{"formula": "HfTi₄Fe₅", "sg": "P4/mmm", "xc": "DFT-r2SCAN", "nearest neighbours (Ti–Fe) [Å]": 2.55, "nearest neighbours (Hf–Fe) [Å]": 2.66}
{"formula": "Ba6RhPt", "sg": "Amm2", "xc": "r2SCAN+rVV10", "nearest neighbours (Ba–Rh) [Å]": 3.01, "nearest neighbours (Ba–Pt) [Å]": 3.09}